Computed values

Q: What does DFT (r2SCAN) give for diamond (C)?
A: The total infrared intensity is 0.00 km/mol.